Calculated properties

Within r²SCAN+rVV10, trigonal YCaNaF6 (No. 143) is found to have a volume of the unit cell of 107.5 Å³ and a number of atoms in the cell of 9.
Within MS1, tetragonal Sn2Au (No. 140) is found to have a unit cell volume (Z = 4) of 277.3 Å³.
Within MACE-MPA-0 (machine-learned potential), tetragonal RuTiSr2O6 (No. 87) is found to have a unit cell volume of 249.4 Å³ and a number of formula units Z of 2.
Within PET-MAD-S 1.6 (machine-learned potential), tetragonal In2TlSbS4 (No. 121) is found to have a conventional cell volume (16 atoms) of 446.4 Å³ and a volume per atom of 27.90 Å³.
orthorhombic Sc2PSe (No. 59) was studied in DFT-PBEsol, where its unit cell volume equals 151.3 Å³ and its number of atoms in the cell equals 8.
tetragonal InZrHf (No. 129) was studied in DFT-PBEsol, where its cell volume V (Z = 2) equals 134.2 Å³ and its volume per atom equals 22.36 Å³.
monoclinic La6AsP3Se2 (No. 5) was studied in r²SCAN+SOC, where its volume of the conventional unit cell equals 680.6 Å³ and its number of formula units Z equals 2.
tetragonal NiFeZrSi2 (No. 119) was studied in DFT-r2SCAN, where its unit cell volume equals 134.8 Å³ and its number of formula units Z equals 2.
Within PET-OMat-S (machine-learned potential), tetragonal Pt2Ge (No. 139) is found to have a conventional cell volume of 102.5 Å³, a number of atoms in the cell of 6 and a volume per atom of 17.09 Å³.
Within DFT-r2SCAN, orthorhombic WRb2O2F4 (No. 40) is found to have a cell volume of 605.2 Å³, a number of atoms in the cell of 36 and a volume per atom of 16.81 Å³.
cubic Co15Mn (No. 221) was studied in SevenNet-l3i5 (machine-learned potential), where its unit-cell volume equals 179.2 Å³ and its number of atoms in the cell equals 16.
Within r²SCAN+rVV10, rhombohedral BiSr2SbO6 (No. 148) is found to have a unit cell volume (hexagonal axes) of 439.6 Å³, a number of formula units Z of 3 and a volume per atom of 14.65 Å³.
zinc-blende SrO (No. 216) was studied in mBEEF, where its volume of the unit cell (8 atoms) equals 176.6 Å³.
orthorhombic InS (No. 58) was studied in DFT-PBEsol (remark: doubtful: it relaxed to a cell whose proportions differ from the given one's by over 8%), where its volume of the conventional unit cell equals 183.6 Å³ and its number of formula units Z equals 4.
Within DFT-r2SCAN, orthorhombic Au6AgCu4Pd (No. 47) is found to have a unit-cell volume (Z = 1) of 183.2 Å³.
Rb2Ga2Si3O10 (C2) was studied in DFT-r2SCAN, where its unit cell volume equals 1048 Å³ and its number of formula units Z equals 4.
SiC (P-6m2) was studied in rev-vdW-DF2, where its unit-cell volume equals 55.20 Å³ and its number of atoms in the cell equals 4.
FeCo4Ge3 (P4/mmm) was studied in DFT-HSE06, where its unit-cell volume equals 96.70 Å³ and its number of formula units Z equals 1.
orthorhombic Rh2S3 (No. 60) was studied in DFT-HSE06, where its unit cell volume equals 309.0 Å³ and its number of formula units Z equals 4.
orthorhombic Mo5CrTa6 (No. 71) was studied in DFT-r2SCAN, where its cell volume V (Z = 2) equals 391.9 Å³.
cubic MnBa2TeO6 (No. 225) was studied in MACE-MPA-0 (machine-learned potential) (remark: not the ground state), where its unit cell volume equals 581.5 Å³ and its number of formula units Z equals 4.
Cd3PCl3 (P-3m1) was studied in r²SCAN+rVV10, where its unit cell volume equals 358.3 Å³, its number of formula units Z equals 2 and its volume per atom equals 25.59 Å³.
monoclinic In3AuBa2 (No. 8) was studied in DFT-r2SCAN, where its volume of the unit cell equals 373.4 Å³, its number of formula units Z equals 2 and its volume per atom equals 31.12 Å³.
SrPtGa (P213) was studied in DFT-r2SCAN, where its unit cell volume equals 301.4 Å³, its number of formula units Z equals 4 and its volume per atom equals 25.11 Å³.
rhombohedral ZnCN2 (No. 166) was studied in DFT-r2SCAN, where its volume of the unit cell (hexagonal axes, Z = 3) equals 127.2 Å³ and its volume per atom equals 10.60 Å³.
tetragonal Bi2PdU (No. 129) was studied in DFT-r2SCAN, where its conventional cell volume equals 205.7 Å³ and its number of atoms in the cell equals 8.
Zn6Te4SSe (P-4m2) was studied in Stillinger-Weber (force field), where its volume of the conventional unit cell (12 atoms) equals 311.8 Å³.
Within MACE-MPA-0 (machine-learned potential), monoclinic PdRbKO2 (No. 12) is found to have a unit cell volume (Z = 4) of 363.8 Å³.
orthorhombic Na3InO2 (No. 47) was studied in DFT-PBEsol, where its unit cell volume equals 103.2 Å³ and its number of formula units Z equals 1.
Within PBE+D3(BJ), rhombohedral Cd2SbCl (No. 160) is found to have a unit cell volume (hexagonal axes) of 398.4 Å³ and a number of formula units Z of 3.
Within r²SCAN+U, triclinic Co5Na2O10 (No. 1) is found to have a volume of the unit cell (17 atoms) of 190.7 Å³.
monoclinic Al4As3F3 (No. 8) was studied in PET-MAD-S 1.6 (machine-learned potential), where its volume of the unit cell equals 359.5 Å³, its number of formula units Z equals 2 and its volume per atom equals 17.98 Å³.